First-principles data

CuIr4Ni3 in Fmm2; DFT (r2SCAN); unit cell volume 407.5 Å³; number of formula units Z 4
AgIn5Se8 in P-42m; DFT (r2SCAN); volume of the conventional unit cell 407.5 Å³; number of formula units Z 1
ε1-Cu3Ge in Pmmn; SevenNet-0 (machine-learned potential); unit cell volume 102.4 Å³; number of atoms in the cell 8
CuAu-I ordered InGaAs2 in P-4m2; PET-OMat-S (machine-learned potential); cell volume 106.8 Å³; number of formula units Z 1
MnSn2Zr6 in P-62m; PET-OMat-S (machine-learned potential); unit cell volume (Z = 1) 194.1 Å³; volume per atom 21.57 Å³
BeSiO3 in R-3; DFT (r2SCAN); unit-cell volume (hexagonal axes) 239.4 Å³; number of formula units Z 6
MgS3Zn2 in P3m1; DFT-PBEsol; unit cell volume 121.7 Å³; number of formula units Z 1
C4Hf4Zr in I4/m; DFT (r2SCAN); conventional cell volume 251.8 Å³; number of atoms in the cell 18; volume per atom 13.99 Å³
S3Sn in P4/nmm; OFR2; volume of the conventional unit cell 167.1 Å³; number of atoms in the cell 8
AlInPd5 in P4/mmm; DFT (r2SCAN); unit-cell volume (Z = 1) 112.5 Å³
Al2C3Nb4 in P63/mmc; DFT (r2SCAN); cell volume V 250.6 Å³; number of formula units Z 2
Au3Rb3Sn2 in R-3m; DFT (r2SCAN); volume of the unit cell (hexagonal axes) 929.3 Å³; number of formula units Z 3
Sr2BiI in R-3m; CAM-B3LYP; unit-cell volume (hexagonal axes) 500.3 Å³; number of formula units Z 3
BiPtTe in Pmn21; HISS; conventional cell volume 154.6 Å³; number of atoms in the cell 6; volume per atom 25.76 Å³
Co2V2O7 in C2/c; r²SCAN+U; conventional cell volume 591.4 Å³; number of atoms in the cell 44
WMo6 in R-3m; vdW-DF-cx; unit cell volume (hexagonal axes, Z = 3) 324.0 Å³; volume per atom 15.43 Å³
Au2MoO4 in Fd-3m; SevenNet-l3i5 (machine-learned potential); unit cell volume (Z = 8) 857.5 Å³
YTlSeTe in P-6m2; r²SCAN+rVV10; unit-cell volume (Z = 2) 250.7 Å³
BaPbY in I4/mmm; DFT-PBE; conventional cell volume 462.6 Å³; number of formula units Z 4; volume per atom 38.55 Å³
Sc2Au in I4/mmm; DFT-PBEsol; unit-cell volume (6 atoms) 125.0 Å³
H2O14PdS4 in P21/c; r²SCAN+rVV10; unit-cell volume 504.8 Å³; number of formula units Z 2
Ca4Co3Ir3Pb2 in R-3m; SevenNet-0 (machine-learned potential); conventional cell volume (hexagonal axes, 36 atoms) 693.7 Å³
AgIr2O6 in P-31m; DFT (r2SCAN); unit cell volume (9 atoms) 108.9 Å³
PdPb2 in Fm-3m; DFT-PBEsol; cell volume 299.3 Å³; number of formula units Z 4; volume per atom 24.94 Å³
CuK2NbS4 in Fddd; r²SCAN+D3; volume of the unit cell (Z = 8) 1630 Å³; volume per atom 25.47 Å³
BiCl6K2Rb in Fm-3m; DFT (r2SCAN); volume of the unit cell 1519 Å³; number of atoms in the cell 40
Si2Zr in Fddd; DFT-PBE; cell volume (24 atoms) 399.3 Å³
TaW2Mo5 in I4/mmm; DFT (r2SCAN); volume of the unit cell 255.2 Å³; number of atoms in the cell 16
Cu5Ta in P-62m; DFT-PBEsol; unit-cell volume (6 atoms) 74.68 Å³
La4PdS2Se in P2/m; DFT-PBEsol; unit cell volume 206.5 Å³; number of atoms in the cell 8
chalcopyrite As2CdGe; DFT-PBE; unit cell volume (Z = 4) 419.5 Å³
RbNiO2 in I-42d; DFT (r2SCAN); unit cell volume (Z = 4) 255.0 Å³